formula & space group & case & method & remark & result & measured \\
\hline
cubic InP(110) covered by orthorhombic P2O5(100) & - & - & r²SCAN+rVV10 & - & separation work 0.186 J/m2; shortest distance across the interface 2.49 Å; interface dipole potential -0.186 eV & - \\
CsGeSb & P3m1 & - & HSE06 & - & formation enthalpy -0.25 eV/atom & - \\
fergusonite-type samarium orthotantalate & - & - & G0W0 with the Bethe-Salpeter equation (from r²SCAN) & estimated for the indirect exciton, with the direct one at 5.48 eV; 4f levels left out & theoretical G0W0+BSE optical gap 5.31 eV & optical gap = 3.68 eV (diffuse reflectance) \\
Ag4Cu3 & C2/m & (001) surface plane, 22.6 Å film & r²SCAN+D4 & - & electronic DOS in a window of about ±0.2 eV centered on the Fermi energy 0.289 states/eV per atom & - \\